Computed values

r2SCAN+rVV10 predicts that Sr2PdSb (space group #11) has an energy above the convex hull of 137 meV atom⁻¹, an atomization energy per atom of 3.68 eV atom⁻¹, a calculated density of 5.43 g cm⁻³ and a formation energy with SOC of -0.891 eV atom⁻¹.
r2SCAN+rVV10 predicts that Ag4CuCl5 (space group R3m) has an electron band mass of 0.32 m₀.
DFT-r2SCAN predicts that Ba3ScIrO6 (space group #167) (at 300 K) has a phonon thermal conductivity in the a direction inside one 100 nm grain of 3.2 W m⁻¹ K⁻¹, a b-axis lattice thermal conductivity of a single 100 nm grain of 3.2 W m⁻¹ K⁻¹ and a κL along c in a single 100 nm grain of 6.8 W m⁻¹ K⁻¹.
MS2 predicts that Sr2RhAl (space group #160) has a calculated energy band gap of 0.0 eV.
DFT-r2SCAN predicts that Hf3AlC2 MAX phase (space group P63/mmc) has an electrical resistivity at 300 K of 20 micro-ohm cm.
DFT-r2SCAN gives ZrTi2AuC (space group P4/mmm) an ε″ (interband, 0.5 eV) of 19, an ε″ (interband, 0.75 eV) of 18, an ε″ (interband, 1 eV) of 21, an ε″ (interband, 1.25 eV) of 21, an ε″ (interband, 1.5 eV) of 24 and an ε″ (interband, 2 eV) of 21.
r2SCAN+rVV10 shifted to the HSE06 gap gives W2MoTe2Se4 (space group P-6m2) a calculated optical absorption onset relative to Eg of 0.48 eV, an energy at which direct absorption first reaches 10 per micrometre of 1.74 eV, a direct contribution to the absorption coefficient at 589 nm of 21 per μm and a limiting efficiency of a 0.5-micrometre-thick solar cell based on the direct absorption spectrum of 20.3 %.
r2SCAN+rVV10 with HSE06 band edges gives a Mg atom occupying an Y lattice site in YSbS3 (space group #11) an E(0/-) - E_VBM of 0.02 eV and an E_CBM - E(0/-) of 1.37 eV.
DFT-r2SCAN gives Sn2F3Br (space group Cmcm) a ΔEf of -2.1 eV atom⁻¹.
DFT-r2SCAN gives Ag2Zr(SeO3)2F2 (space group #64) a m*h,∥c of 1.9 m₀ and an a-axis hole effective mass of 2.0 m₀.
DFT-r2SCAN gives LaAu2AlSn (space group #129) an unscreened Drude plasma energy of 4.78 eV, a minimum principal-axis bare plasma energy ħω_p,min of 4.41 eV, a lowest volume plasmon energy Ep of 12.22 eV, a solar absorptance αs (opaque) of 43 %, a visible light transmission (VLT) through a 10 nm film of 25 % and a spectral width of the hyperbolic regime of 0.00 eV.
PBE0 gives lead(II) fluoride (space group #225) a θD of 232 K. As measured, it has a Debye temperature of 218.8 K (fluorite, 298 K, from elastic constants, from room-temperature elastic constants, Hill average, resonance).
r2SCAN with HSE06 band edges gives La on Pt's site in La2MgPtO6 (space group P21/c) (remark: further charges may be stable) a FWHM at 300 K of the luminescence from electron capture by a centre of charge 0 of 0.54 eV.
DFT-r2SCAN predicts that AuRh5Se8 (space group F-43m) has a D(EF) of 0.44 per eV per atom.
r2SCAN + SOC gives RaClF (space group #129) a r2SCAN+SOC band gap of 6.06 eV.
PET-MAD-S 1.6 (machine-learned potential) gives RbK2Cu3Sb2 (space group R-3m) (remark: without LO-TO splitting) a highest-frequency Γ mode without LO–TO splitting of 251 cm⁻¹.